- Sc₃CoAg [Fmmm]: r2SCAN convex hull distance ΔE_hull 76 meV atom⁻¹, cohesion energy 4.11 eV/atom, density of states at the Fermi level 0.60 per eV per atom, bare electronic specific heat coefficient γ 7.05 mJ/(mol K²), density ρ 5.17 g/cm³
- La6FeAl2 [P-62m]: r2SCAN convex hull distance ΔE_hull 94 meV atom⁻¹, cohesion energy 4.07 eV/atom, density of states at the Fermi level 0.67 per eV per atom, bare electronic specific heat coefficient γ 14.13 mJ/(mol K²), density ρ 5.70 g/cm³
- YCuAu [Cmcm]: r2SCAN convex hull distance ΔE_hull 68 meV atom⁻¹, cohesion energy 4.39 eV/atom, density of states at the Fermi level 0.44 per eV per atom, bare electronic specific heat coefficient γ 3.09 mJ/(mol K²), density ρ 9.85 g/cm³, formation energy with SOC -0.589 eV/atom
- Cr [Pm3̄n]: r2SCAN convex hull distance ΔE_hull 355 meV atom⁻¹, cohesion energy 3.13 eV/atom, density of states at the Fermi level 0.46 per eV per atom, bare electronic specific heat coefficient γ 1.08 mJ/(mol K²), density ρ 7.54 g/cm³; vs observed: density = 7.152 g/cm³ (Cr3Si type); Cr (Im-3m): cohesive energy = 4.1 eV per atom; Cr (bcc, Im-3m): Sommerfeld coefficient = 1.4 mJ/(mol K²)
- CoBi₂ [C2/m]: r2SCAN+rVV10 convex hull distance ΔE_hull 207 meV atom⁻¹, cohesion energy 3.15 eV/atom, density of states at the Fermi level 0.56 per eV per atom, bare electronic specific heat coefficient γ 3.96 mJ/(mol K²), density ρ 11.1 g/cm³, formation energy with SOC 0.250 eV/atom
- Sr₃Hg₂ [P4/mbm]: r2SCAN convex hull distance ΔE_hull 5 meV atom⁻¹, cohesion energy 1.74 eV/atom, density of states at the Fermi level 0.80 per eV per atom, bare electronic specific heat coefficient γ 9.40 mJ/(mol K²), density ρ 6.06 g/cm³, formation energy with SOC -0.529 eV/atom
- MgCr₄S₈ [R3̄m]: r2SCAN convex hull distance ΔE_hull 96 meV atom⁻¹, cohesion energy 4.00 eV/atom, density of states at the Fermi level 0.33 per eV per atom, bare electronic specific heat coefficient γ 10.1 mJ/(mol K²), density ρ 3.41 g/cm³
- Ni₈AlSi₂ [Immm]: r2SCAN convex hull distance ΔE_hull 35 meV atom⁻¹, cohesion energy 4.98 eV/atom, density of states at the Fermi level 0.46 per eV per atom, bare electronic specific heat coefficient γ 12.0 mJ/(mol K²), density ρ 7.58 g/cm³
- Ta₆TeSe₂ [C2/m]: r2SCAN+rVV10 convex hull distance ΔE_hull 7 meV atom⁻¹, cohesion energy 6.88 eV/atom, density of states at the Fermi level 0.67 per eV per atom, bare electronic specific heat coefficient γ 14.31 mJ/(mol K²), density ρ 12.61 g/cm³, formation energy with SOC -0.445 eV/atom
- Ca₂HfTaP₄ [P2/m]: r2SCAN convex hull distance ΔE_hull 54 meV atom⁻¹, cohesion energy 5.25 eV/atom, density of states at the Fermi level 0.27 per eV per atom, bare electronic specific heat coefficient γ 5.12 mJ/(mol K²), density ρ 5.85 g/cm³, formation energy with SOC -1.248 eV/atom
- FeSe₂F₂ [Cmmm]: r2SCAN+rVV10 convex hull distance ΔE_hull 254 meV atom⁻¹, cohesion energy 3.64 eV/atom, density of states at the Fermi level 0.46 per eV per atom, bare electronic specific heat coefficient γ 5.40 mJ/(mol K²), density ρ 4.43 g/cm³
- La₄YSn₃ [I4/mcm]: r2SCAN convex hull distance ΔE_hull 0.0 meV atom⁻¹, cohesion energy 4.55 eV/atom, density of states at the Fermi level 0.83 per eV per atom, bare electronic specific heat coefficient γ 15.68 mJ/(mol K²), density ρ 6.51 g/cm³, formation energy with SOC -0.852 eV/atom
- YPdAs₂ [I4/mmm]: r2SCAN convex hull distance ΔE_hull 144 meV atom⁻¹, cohesion energy 4.43 eV/atom, density of states at the Fermi level 0.64 per eV per atom, bare electronic specific heat coefficient γ 6.00 mJ/(mol K²), density ρ 7.27 g/cm³
- ZrAl₂Si [I4/mmm]: r2SCAN convex hull distance ΔE_hull 43 meV atom⁻¹, cohesion energy 4.86 eV/atom, density of states at the Fermi level 0.41 per eV per atom, bare electronic specific heat coefficient γ 3.84 mJ/(mol K²), density ρ 4.32 g/cm³
- Y2Ni3PtP4 [P-4m2]: r2SCAN convex hull distance ΔE_hull 93 meV atom⁻¹, cohesion energy 5.18 eV/atom, density of states at the Fermi level 0.35 per eV per atom, bare electronic specific heat coefficient γ 8.3 mJ/(mol K²), density ρ 7.51 g/cm³, formation energy with SOC -1.036 eV/atom
- ZrFe2GeC [Cmcm]: r2SCAN convex hull distance ΔE_hull 131 meV atom⁻¹, cohesion energy 5.61 eV/atom, density of states at the Fermi level 0.30 per eV per atom, bare electronic specific heat coefficient γ 3.50 mJ/(mol K²), density ρ 7.26 g/cm³